First-principles data

Crystal & Symmetry & Theory & Result \\
\hline
Mg₃Ag₂Zn₄ & C2/m & r2SCAN & ΔE_hull 89 meV per atom; E_coh per atom 1.95 eV per atom; DOS at the Fermi level 0.22 per eV per atom; bare linear specific-heat coefficient γb 4.59 mJ/(mol K²); crystallographic density Dx 5.91 g/cm³ \\
Mg₃In₃Sn₂ & Pmmm & r2SCAN & ΔE_hull 81 meV per atom; E_coh per atom 2.42 eV per atom; DOS at the Fermi level 0.40 per eV per atom; bare linear specific-heat coefficient γb 7.52 mJ/(mol K²); crystallographic density Dx 5.68 g/cm³; energy of formation including the spin-orbit interaction -0.066 eV per atom \\